Computed values

- WTiMo2Te8 (space group P-6m2), V(W)^{0} defect, 48-atom simulation cell: optB86b-vdW density of states within about 0.4 eV of the Fermi level 0.427 states/eV per atom
- PbSb2O6-type calcium metaantimonate (10-11) (space group P-31m), outermost layer O, subsurface O and Sb: DFT-r2SCAN filled surface states above valence top 0.75 eV, tensile surface stress averaged over directions 1.0 N/m
- RbInThBr6 (space group P-31c): r²SCAN+rVV10 mean Bader charge (Rb) 0.87 e, mean Bader charge (In) 0.76 e, mean Bader charge (Th) 2.45 e, mean Bader charge (Br) -0.68 e
- Ba2CuS3 (111) (space group Pnma): DFT-r2SCAN surface energy 0.54 J/m²
- CaCuGa2Al (space group I-4m2): DFT-r2SCAN resistivity times mean free path along worst axis 14.5 ×10⁻¹⁶ Ω m²
- Mg5Pt6Zn (space group Immm): DFT-r2SCAN field gradient Vzz (Zn) 1.06 ×10²¹ V/m², field gradient's asymmetry (Zn) 0.82, quadrupole coupling size (Zn) 3.11 MHz, highest NQR line (Zn) 0.849 MHz
- face-centered cubic Ag(110) deposited on tetragonal HgCdTe2(100) [zincblende (110)], coincidence cell 2: r²SCAN+rVV10 (remark: this method failed a lab check: work of separation) work of separation 1.05 J/m²
- BaPdRuSiGe (space group C222), (1,1) superlattice: DFT-r2SCAN mean distance from Si to its 4 nearest neighbours 2.375 Å
- NaLiPaI6 (space group P-31c): r²SCAN+rVV10 sizes of spin moments (with spin-orbit coupling, Pa) 0.96 μB
- HgZnSe2 (110) (space group Pna21): DFT-r2SCAN surface energy 0.24 J/m²
- NpTe (space group Fm-3m): r²SCAN+rVV10 (remark: metallic, and in good metals electrons carry most of the heat) bulk over shear modulus 2.02, longitudinal sound speed 3.27 km/s, transverse sound speed 1.78 km/s, mean sound speed 1.99 km/s, Debye temperature 189 K, minimum lattice thermal conductivity 0.39 W/(m K)
- Sr2ZnF6 (space group P21/c): DFT-r2SCAN elastic constant (C44) 31.3 GPa, elastic constant (C55) 23.5 GPa, elastic constant (C66) 32.8 GPa, elastic constant (C15) 0.5 GPa, elastic constant (C25) -1.7 GPa, elastic constant (C35) 8.0 GPa